crystal	space group	functional	result
HfZrN	Cmmm	DFT (r2SCAN)	volume of the conventional unit cell 189.0 Å³; number of formula units Z 4
CrMo₄Nb	P4/mmm	DFT (r2SCAN)	volume of the conventional unit cell 92.58 Å³; number of atoms in the cell 6
TiRbKBrCl₅	Imm2	hybrid DFT (HSE06)	volume of the conventional unit cell 524.3 Å³; number of formula units Z 2
WGe₂	P6₂22	DFT (r2SCAN)	volume of the conventional unit cell 135.7 Å³; number of formula units Z 3